Within DFT-r2SCAN, Sr3Zn2Bi4 in C2/m is found to have a net moment of 0.00 μB/formula unit.
AgRh$_{2}$O$_{4}$ in R-3m, #166 was studied in r²SCAN+rVV10 (remark: the magnetic order is undecided), where its net moment equals 0.00 μB/formula unit.
NiMn(CN)3 in C2/m was studied in DFT-r2SCAN, where its net moment equals 0.00 μB/formula unit.
CdSrCrSnO$_{6}$ in F-43m, #216 was studied in DFT-r2SCAN (remark: another spin order may be lower), where its net moment equals 2.0 μB/formula unit.
Within r²SCANh, CrAs$_{2}$O$_{7}$ in P2$_{1}$, #4 is found to have a net moment of 2.0 μB/formula unit.
Within r²SCAN+U, CoAl2TiO6 in R-3m (remark: the magnetic order is undecided) is found to have a net moment of 3.07 μB/formula unit.
K$_{2}$HgO$_{2}$ in I4/mmm, #139 was studied in DFT-HSE06, where its net moment equals 0.00 μB/formula unit.
Within DFT-PBE, Fe$_{6}$Co$_{4}$NiPt in C2/m, #12 (remark: another spin order may be lower) is found to have a net moment of 23.82 μB/formula unit.
Within DFT-r2SCAN, Be$_{2}$Zn in Fd-3m, #227 is found to have a net moment of 0.00 μB/formula unit.
Within DFT-r2SCAN, Ti$_{2}$CuSn in Cmcm, #63 is found to have a net moment of 0.00 μB/formula unit.
Within DFT-HSE06, DyAgSi in P-62m, #189 (remark: other calculations of this phase find no net moment) is found to have a net moment of 5.04 μB/formula unit.
Within DFT-PBEsol, RbCeOSe in Pmm2, #25 (remark: another spin order may be lower) is found to have a net moment of 0.99 μB/formula unit.
Cr$_{4}$InGeC$_{2}$ in P6$_{3}$/mmc, #194 was studied in DFT-r2SCAN, where its net moment equals 0.2 μB/formula unit.
NbNiH$_{3}$ in Cmcm, #63 was studied in DFT-r2SCAN, where its net moment equals 0.00 μB/formula unit.
CrNi5 in Cmmm was studied in MGGAC, where its net moment equals 4.99 μB/formula unit.
Dy2Ge2O7 in C2/m was studied in DFT-HSE06 (remark: 4f moments left out), where its net moment equals 0.00 μB/formula unit.
Within DFT-r2SCAN, Ga$_{3}$AlN$_{4}$ in Pmn2$_{1}$, #31 is found to have a net moment of 0.00 μB/formula unit.
TlFeBr$_{3}$ in Pnma, #62 was studied in PBEsol+SOC (remark: other calculations of this phase find no net moment), where its net moment equals 4.00 μB/formula unit.
Within DFT-r2SCAN, AgCuHgGeTe$_{4}$ in I-4, #82 is found to have a net moment of 0.00 μB/formula unit.
Li$_{4}$CaO in P3m1, #156 was studied in DFT-r2SCAN, where its net moment equals 0.00 μB/formula unit.
Within rev-vdW-DF2, scandium oxide chloride in R-3m, #166 is found to have a net moment of 0.00 μB/formula unit.
Within DFT-r2SCAN, Ca2MnPd7P3 in I-4m2 is found to have a net moment of 0.00 μB/formula unit.
MnPd$_{4}$In in P2/m, #10 was studied in DFT-r2SCAN, where its net moment equals 0.00 μB/formula unit.
Within DFT-r2SCAN, ZrTi3Mn8 in P3m1 is found to have a net moment of 0.00 μB/formula unit.